Ga4PAs2Sb (space group P-42m), on the lattice of Al4PAs2Sb by r2SCAN+rVV10 -> calculated minimum direct band gap 0.463 eV
CaWS4 (space group I41/a) by vdW-DF3-opt1 -> calculated minimum direct band gap 0.799 eV